First-principles data

We ran MACE-MPA-0 (machine-learned potential) on HfMo2Si2C5 (P3m1) and found that its volume of the conventional unit cell (10 atoms) is 125.9 Å³ and its volume per atom is 12.59 Å³. We ran MACE-MPA-0 (machine-learned potential) on zirconium sulfocarbide MAX phase and found that its volume of the conventional unit cell (8 atoms) is 124.0 Å³. When Ca4HfTi3O12 (P21/c) is calculated with HSE06, the volume of the conventional unit cell (40 atoms) is 460.4 Å³ and the volume per atom is 11.51 Å³. When MnCoC2 (Pm) is calculated with PBEsol, the volume of the conventional unit cell (Z = 1) is 31.29 Å³. When SnSb2O6 (P-31m) is calculated with PBEsol, the volume of the conventional unit cell (9 atoms) is 128.3 Å³ and the volume per atom is 14.26 Å³. When BaVF5 (C2/c) is calculated with r²SCAN+U, the volume of the conventional unit cell is 504.6 Å³ and the number of atoms in the cell is 28. When IrNiSi4 (R-3m) is calculated with PBEsol, the volume of the conventional unit cell (hexagonal axes, 18 atoms) is 255.3 Å³. We ran r²SCAN+rVV10 on SrMnSb2 (P4/nmm) and found that its volume of the conventional unit cell is 223.0 Å³ and its number of atoms in the cell is 8. When LBO (LBO) is calculated with AM05, the volume of the conventional unit cell (Z = 4) is 326.9 Å³. When Ti3NbC3N (Amm2) is calculated with SevenNet-l3i5 (machine-learned potential), the volume of the conventional unit cell is 166.6 Å³ and the number of formula units Z is 2. When CoIr3Sb4Te4 (R3) is calculated with SCAN+rVV10, the volume of the conventional unit cell (hexagonal axes, Z = 3) is 760.7 Å³. When Mg2NiO3 (Immm) is calculated with rigid-ion Morse (force field), the volume of the conventional unit cell (12 atoms) is 113.0 Å³. We ran r2SCAN on Li4NiAl4Si4 (P-43m) and found that its volume of the conventional unit cell is 204.8 Å³, its number of formula units Z is 1 and its volume per atom is 15.75 Å³. When Pd6AuIn5 (Immm) is calculated with r2SCAN, the volume of the conventional unit cell (24 atoms) is 412.6 Å³ and the volume per atom is 17.19 Å³. When cubic CaVO3 (Pm-3m) is calculated with r2SCAN, the volume of the conventional unit cell (5 atoms) is 54.01 Å³. We ran r2SCAN on Rb3CmF8 (I4/mmm) and found that its volume of the conventional unit cell is 459.1 Å³ and its number of atoms in the cell is 24.